- BaZr(AsO4)2 (C2/m, #12): r2SCAN energy above hull 0.0 meV/atom, cohesive energy 5.41 eV/atom, density 4.37 g/cm³
- Fm-3m LaTe(100) on Pmc21 ScAlN2(010) [wurtzite (10-10)]: r²SCAN+rVV10 with HSE06 band edges (remark: this method failed a lab check: a barrier's change between two metals on one substrate) electron barrier 1.47 eV, hole barrier 2.74 eV